DFT results

Crystal & Space group & Theory & Total magnetic moment [μB per formula unit] \\
\hline
Fe3O4 & P21 & r²SCAN+U & 5.00 \\
gamma-Li$_{3}$N & - & DFT-r2SCAN & 0.00 \\